DFT results

[PET-OMat-S (machine-learned potential)] InAl₃Sb₄ (indium aluminum antimonide) in I4̄2m, No. 121: volume of the unit cell = 506.6 Å³, number of formula units Z = 2
[HSE06] Sc₃HfZr₂Ru₃Ir₃ in Imm2, No. 44: cell volume V = 403.3 Å³, number of formula units Z = 2
[r2SCAN] Au₅CuSn₆ intermetallic in P3̄1m, No. 162: unit cell volume = 266.9 Å³, number of formula units Z = 1
[PBEsol] Cr₃MnS₄ (chromium manganese sulfide) in P2/m, No. 10 (remark: not the ground state): unit-cell volume (Z = 1) = 107.5 Å³, volume per atom = 13.43 Å³
[r2SCAN] BaCu4As2 in Cmmm: unit cell volume (14 atoms) = 258.6 Å³
[MACE-MPA-0 (machine-learned potential)] Sr2Al2O5 in C2/m: conventional cell volume = 236.9 Å³, number of atoms in the cell = 18
[r2SCAN] Cs₃ReF₈ (cesium rhenium fluoride) in I4/mmm, No. 139: unit-cell volume (24 atoms) = 491.0 Å³, volume per atom = 20.46 Å³
[r2SCAN] InGa3AsSb3 in Cm: unit cell volume (16 atoms) = 374.6 Å³
[r2SCAN] VAs₄ (vanadium arsenide) in C2/c, No. 15: unit cell volume (20 atoms) = 386.2 Å³
[PBEsol] BaZnOS in Cmc2₁, No. 36: volume of the conventional unit cell (Z = 4) = 335.7 Å³
[PBE] corundum-type V₂O₃: cell volume (hexagonal axes, 30 atoms) = 295.6 Å³, volume per atom = 9.854 Å³
[r2SCAN] Ca₃Pd₂Ag₇ intermetallic in R3̄m, No. 166: cell volume V (hexagonal axes, 36 atoms) = 739.1 Å³
[rigid-ion Morse (force field)] SnSiO₄ in P2₁, No. 4 (remark: doubtful: it relaxed to a cell whose proportions differ from the given one's by over 8%): cell volume V = 174.1 Å³, number of formula units Z = 2
[PET-OMAD-S (machine-learned potential)] Cu3Sn2Sb in P4/mmm: volume of the unit cell = 108.6 Å³, number of atoms in the cell = 6, volume per atom = 18.11 Å³
[PBEsol] CaPd₂Sb (calcium palladium antimonide) in Pnma, No. 62: unit cell volume = 327.8 Å³, number of formula units Z = 4, volume per atom = 20.49 Å³
[r²SCAN+U] Na7Ca3Mo6O25 in P-6: conventional cell volume (41 atoms) = 640.8 Å³, volume per atom = 15.63 Å³
[PET-MAD-S 1.6 (machine-learned potential)] Pt₄Sn₃Si₃ (platinum tin silicide) in P6̄m2, No. 187: unit cell volume (10 atoms) = 189.0 Å³, volume per atom = 18.90 Å³
[r²SCAN+rVV10] PbO₂ (lead oxide) in P3̄m1, No. 164: unit cell volume = 42.93 Å³, number of formula units Z = 1
[r²SCAN+rVV10] AlPS₄ in P4̄2c, No. 112: cell volume V (Z = 2) = 288.1 Å³
[MACE-MPA-0 (machine-learned potential)] Ta₂Ru₂Al intermetallic in P4/mbm, No. 127: volume of the conventional unit cell (Z = 2) = 165.2 Å³, volume per atom = 16.52 Å³
[r²SCAN-L] MoRhCu₄ intermetallic in F4̄3m, No. 216: unit cell volume (24 atoms) = 302.4 Å³, volume per atom = 12.60 Å³
[PBEsol] Sn₃Ge₃P₂N₆ in P6̄, No. 174: unit cell volume = 243.8 Å³, number of formula units Z = 1
[LDA] beta-cristobalite SiO₂ in I4̄2d, No. 122: volume of the unit cell (Z = 4) = 176.1 Å³, volume per atom = 14.67 Å³
[PET-OMAD-S (machine-learned potential)] PdPtAg₇ intermetallic in P6̄, No. 174: cell volume (Z = 1) = 146.8 Å³